NiAgIn4 (P4/mmm) by r²SCAN → C_abs/V of a small sphere in water (400–700 nm) 10 μm²/μm³, C_abs/V of a small sphere in water (700–1350 nm) 4.9 μm²/μm³
In3Se4 (C2/m, no. 12) by r²SCAN+rVV10 → C_abs/V of a small sphere in water (400–700 nm) 8.7 μm²/μm³, C_abs/V of a small sphere in water (700–1350 nm) 6.2 μm²/μm³
CuPt6W (P4/mmm, no. 123) by r²SCAN → C_abs/V of a small sphere in water (400–700 nm) 7.5 μm²/μm³, C_abs/V of a small sphere in water (700–1350 nm) 2.3 μm²/μm³
Ga4Zn3AgLa2 (P-4m2, no. 115) by r²SCAN → C_abs/V of a small sphere in water (400–700 nm) 15 μm²/μm³, C_abs/V of a small sphere in water (700–1350 nm) 5.6 μm²/μm³
Pd2Ni7La3 (R-3m, no. 166) by r²SCAN → C_abs/V of a small sphere in water (400–700 nm) 13 μm²/μm³, C_abs/V of a small sphere in water (700–1350 nm) 3.9 μm²/μm³
Pd8Se (P-62m, no. 189) by r²SCAN → C_abs/V of a small sphere in water (400–700 nm) 16 μm²/μm³, C_abs/V of a small sphere in water (700–1350 nm) 2.9 μm²/μm³
LaIr6Ge6 (P6/mmm) by r²SCAN → C_abs/V of a small sphere in water (400–700 nm) 14 μm²/μm³, C_abs/V of a small sphere in water (700–1350 nm) 2.9 μm²/μm³
Pt3RhNb (Cmcm, no. 63) by r²SCAN → C_abs/V of a small sphere in water (400–700 nm) 7.7 μm²/μm³, C_abs/V of a small sphere in water (700–1350 nm) 3.3 μm²/μm³